First-principles data

r²SCAN+SOC predicts that conduction-band electrons in bowieite (Rh2S3) (remark: The undoped crystal's own electrons and holes change the coefficient by 10 μV/K or more up to 10¹⁹ per cm³ at 600 K and up to 10²⁰ at 900 K, and the second set's often at heavier doping and lower temperature too. Those values, of which some even have their sign reversed, hang on the gap, and on giving electrons and holes the same relaxation time. r2SCAN usually makes a gap too narrow) has an absolute Seebeck coefficient S(T = 300 K) at doping level N = 1e+18 cm⁻³ of -575 uV/K, an absolute Seebeck coefficient S(T = 300 K) at doping level N = 1e+19 cm⁻³ of -378 uV/K, an absolute Seebeck coefficient S(T = 300 K) at doping level N = 1e+20 cm⁻³ of -195 uV/K and an absolute Seebeck coefficient S(T = 300 K) at doping level N = 1e+21 cm⁻³ of -111 uV/K. HSE06+SOC gives holes in Zr3Pd4Bi2Sb2 (I-42m) an absolute Seebeck coefficient S(T = 300 K) at doping level N = 1e+18 cm⁻³ of 553 uV/K, an absolute Seebeck coefficient S(T = 300 K) at doping level N = 1e+19 cm⁻³ of 357 uV/K, an absolute Seebeck coefficient S(T = 300 K) at doping level N = 1e+20 cm⁻³ of 179 uV/K and an absolute Seebeck coefficient S(T = 300 K) at doping level N = 1e+21 cm⁻³ of 66 uV/K. HSE06+SOC predicts that holes in SrAuScSe3 (P21/m) has an absolute Seebeck coefficient S(T = 300 K) at doping level N = 1e+18 cm⁻³ of 439 uV/K, an absolute Seebeck coefficient S(T = 300 K) at doping level N = 1e+19 cm⁻³ of 249 uV/K, an absolute Seebeck coefficient S(T = 300 K) at doping level N = 1e+20 cm⁻³ of 101 uV/K and an absolute Seebeck coefficient S(T = 300 K) at doping level N = 1e+21 cm⁻³ of 11 uV/K. r²SCAN+SOC gives conduction-band electrons in cesium ytterbium bromide CsYbBr3 (Pm-3m) (remark: The undoped crystal's own electrons and holes change the coefficient by 10 μV/K or more up to 10¹⁹ per cm³ at 600 K and up to 10¹⁹ at 900 K, and the second set's often at heavier doping and lower temperature too. Those values hang on the gap, and on giving electrons and holes the same relaxation time. r2SCAN usually makes a gap too narrow. HSE06 gives these bands a gap of 2.36 eV) an absolute Seebeck coefficient S(T = 300 K) at doping level N = 1e+18 cm⁻³ of -346 uV/K, an absolute Seebeck coefficient S(T = 300 K) at doping level N = 1e+19 cm⁻³ of -163 uV/K, an absolute Seebeck coefficient S(T = 300 K) at doping level N = 1e+20 cm⁻³ of -54 uV/K and an absolute Seebeck coefficient S(T = 300 K) at doping level N = 1e+21 cm⁻³ of -45 uV/K. r²SCAN+SOC gives conduction-band electrons in Ruddlesden-Popper Ba3Zr2S7 (I4/mmm) (remark: The undoped crystal's own electrons and holes change the coefficient by 10 μV/K or more up to 10¹⁸ per cm³ at 900 K, and the second set's often at heavier doping and lower temperature too. Those values hang on the gap, and on giving electrons and holes the same relaxation time. r2SCAN usually makes a gap too narrow. HSE06 gives these bands a gap of 1.24 eV) an absolute Seebeck coefficient S(T = 300 K) at doping level N = 1e+18 cm⁻³ of -431 uV/K, an absolute Seebeck coefficient S(T = 300 K) at doping level N = 1e+19 cm⁻³ of -237 uV/K and an absolute Seebeck coefficient S(T = 300 K) at doping level N = 1e+20 cm⁻³ of -82 uV/K. HSE06+SOC predicts that holes in silver tungsten oxide Ag2W2O7 (P-1) has an absolute Seebeck coefficient S(T = 300 K) at doping level N = 1e+18 cm⁻³ of 661 uV/K, an absolute Seebeck coefficient S(T = 300 K) at doping level N = 1e+19 cm⁻³ of 463 uV/K, an absolute Seebeck coefficient S(T = 300 K) at doping level N = 1e+20 cm⁻³ of 268 uV/K and an absolute Seebeck coefficient S(T = 300 K) at doping level N = 1e+21 cm⁻³ of 90 uV/K. HSE06+SOC gives conduction-band electrons in YPS (Pnma) an absolute Seebeck coefficient S(T = 300 K) at doping level N = 1e+18 cm⁻³ of -479 uV/K, an absolute Seebeck coefficient S(T = 300 K) at doping level N = 1e+19 cm⁻³ of -281 uV/K, an absolute Seebeck coefficient S(T = 300 K) at doping level N = 1e+20 cm⁻³ of -96 uV/K and an absolute Seebeck coefficient S(T = 300 K) at doping level N = 1e+21 cm⁻³ of -17 uV/K. r²SCAN+SOC predicts that holes in K3ReO2(CN)4 (P-1) (remark: The holes are so heavy that they may hop rather than move in bands, which the calculation assumes) has an absolute Seebeck coefficient S(T = 300 K) at doping level N = 1e+18 cm⁻³ of 774 uV/K, an absolute Seebeck coefficient S(T = 300 K) at doping level N = 1e+19 cm⁻³ of 575 uV/K, an absolute Seebeck coefficient S(T = 300 K) at doping level N = 1e+20 cm⁻³ of 376 uV/K and an absolute Seebeck coefficient S(T = 300 K) at doping level N = 1e+21 cm⁻³ of 170 uV/K. r²SCAN+SOC gives holes in TlClO3 (R3m) an absolute Seebeck coefficient S(T = 300 K) at doping level N = 1e+18 cm⁻³ of 776 uV/K, an absolute Seebeck coefficient S(T = 300 K) at doping level N = 1e+19 cm⁻³ of 578 uV/K, an absolute Seebeck coefficient S(T = 300 K) at doping level N = 1e+20 cm⁻³ of 382 uV/K and an absolute Seebeck coefficient S(T = 300 K) at doping level N = 1e+21 cm⁻³ of 196 uV/K. r²SCAN+SOC gives conduction-band electrons in InAlTeO6 (P-31c) an absolute Seebeck coefficient S(T = 300 K) at doping level N = 1e+18 cm⁻³ of -341 uV/K, an absolute Seebeck coefficient S(T = 300 K) at doping level N = 1e+19 cm⁻³ of -158 uV/K and an absolute Seebeck coefficient S(T = 300 K) at doping level N = 1e+20 cm⁻³ of -43 uV/K. r²SCAN+SOC predicts that electrons in MgHgZn2Se4 (I-42m) has an absolute Seebeck coefficient S(T = 300 K) at doping level N = 1e+18 cm⁻³ of -241 uV/K, an absolute Seebeck coefficient S(T = 300 K) at doping level N = 1e+19 cm⁻³ of -87 uV/K and an absolute Seebeck coefficient S(T = 300 K) at doping level N = 1e+20 cm⁻³ of -24 uV/K. r²SCAN+SOC gives conduction-band electrons in lithium cerium oxide Li8CeO6 (R-3) (remark: The electrons are so heavy that they may hop rather than move in bands, which the calculation assumes) an absolute Seebeck coefficient S(T = 300 K) at doping level N = 1e+18 cm⁻³ of -824 uV/K, an absolute Seebeck coefficient S(T = 300 K) at doping level N = 1e+19 cm⁻³ of -626 uV/K, an absolute Seebeck coefficient S(T = 300 K) at doping level N = 1e+20 cm⁻³ of -427 uV/K and an absolute Seebeck coefficient S(T = 300 K) at doping level N = 1e+21 cm⁻³ of -223 uV/K.